We ran r2SCAN on LaIrO4 (space group P21/c) and found that its calculated band gap is 0.0 eV.
We ran r2SCAN+rVV10 on cubic NbRuSb(110) with a tetragonal YPO4(100) overlayer and found that its work of separation is 1.55 J/m², its shortest distance across is 2.11 Å and its interface dipole is -0.179 eV.
We ran r2SCAN on Ba3Al4O9 (space group P-1) and found that its vibrational free energy (50 K) is 72 meV/atom, its vibrational free energy (100 K) is 70 meV/atom, its vibrational free energy (200 K) is 59 meV/atom, its vibrational free energy (298 K) is 42 meV/atom, its vibrational free energy (600 K) is -47 meV/atom and its vibrational free energy (1000 K) is -219 meV/atom.
When Hf3NbSe8 (space group R-3m) is calculated with r2SCAN+rVV10, the electrons per atom (filled shells, Hf 5d) is 2.7, the electrons per atom (filled shells, Nb 4d) is 3.9, the electrons per atom (filled shells, Se 4p) is 4.4 and the band centre from the Fermi level (filled shells, Se 4p) is -3.19 eV.
We ran r2SCAN+U on Ba3MnHf2O9 (space group P-3m1) (at 300 K) and found that its lattice thermal conductivity (a) is 8.1 W/(m K), its lattice thermal conductivity (b) is 8.1 W/(m K) and its lattice thermal conductivity (c) is 8.0 W/(m K).
We ran PBEsol on YScAl4N6 (space group Pm) (-1.2% uniaxial strain along [001]) and found that its longest distance from Al to its first shell of neighbours is 2.221 Å and its mean transverse strain is 0.205 %.
When In10Ga4Se21 (space group P31c) is calculated with r2SCAN+rVV10, the barrier to sliding is 0.87 meV/Å².
When portlandite (Ca(OH)2) is calculated with PET-MAD (a learned potential that was trained on r2SCAN), at its own relaxed structure and not DFT's, the energy of formation is -2.0 eV per atom. Experimentally, it has a formation enthalpy of -235.5 kcal/mol, or -2.042 eV/atom (CdI2 type, 298 K).
We ran r2SCAN+U on the (100) surface of Y3CoO6 (space group Cmc21) (ending in half a plane of O over Y, half a plane of O and YCoO2, from the bulk band edges) and found that its surface ionization energy is 5.9 eV.
When K_{i} in K2SrP4O12 (space group I-4) is calculated with DD-RSH-CAM (remark: further charges may be stable), the transition level above valence band (+1/0) is 9.45 eV and the transition level below conduction band (+1/0) is 1.26 eV.
When Ba8PdAs2 (space group C2/m) is calculated with r2SCAN, the electrons per atom (filled shells, Ba 5p) is 6.0, the band centre from the Fermi level (filled shells, Ba 5p) is -14.60 eV, the electrons per atom (filled shells, Pd 4d) is 9.7, the band centre from the Fermi level (filled shells, Pd 4d) is -2.98 eV, the electrons per atom (filled shells, As 4s) is 1.9 and the band centre from the Fermi level (filled shells, As 4s) is -10.04 eV.
When electrons as charge carriers in Sr2CoTaO6 (space group Fm-3m) is calculated with r2SCAN+U + spin-orbit coupling, the Seebeck coefficient at 900 K (doping 1e+18 per cm³) is -774 μV/K, the Seebeck coefficient at 900 K (doping 1e+19 per cm³) is -576 μV/K, the Seebeck coefficient at 900 K (doping 1e+20 per cm³) is -378 μV/K and the Seebeck coefficient at 900 K (doping 1e+21 per cm³) is -185 μV/K.
We ran r2SCAN and r2SCAN+rVV10 on AlPSe2S2 (space group P222) (remark: signs depend on the cell's orientation) and found that its electrons' part of the Pockels coefficient (r52) is 0.47 pm/V, its electrons' part of the Pockels coefficient (r41) is 0.44 pm/V and its electrons' part of the Pockels coefficient (r63) is 0.42 pm/V.
When Cr2Rh6Ir (space group C2/m) is calculated with r2SCAN, the field gradient Vzz (Cr) is -0.75 ×10²¹ V/m², the field gradient's asymmetry (Cr) is 0.75, the quadrupole coupling size (Cr) is 2.72 MHz and the highest NQR line (Cr) is 1.48 MHz.
We ran HSE06+D3 on C10H2F4O2Se (space group P-1) and found that its density is 2.191 g/cm³, its mean distance to the nearest neighbour is 1.315 Å, its lattice constant a is 5.687 Å, its lattice constant b is 8.545 Å, its lattice constant c is 10.92 Å and its mean distance from the Se site to its 2 nearest neighbours is 1.853 Å.
When Mg_{Cu} in BaYCuTe3 (space group Cmcm) (in the growth that favours it most) is calculated with r2SCAN+rVV10 with HSE06 band edges, the formation energy with Fermi level at valence band top (charge +1) is -0.19 eV and the formation energy with Fermi level at valence band top (charge 0) is 0.94 eV.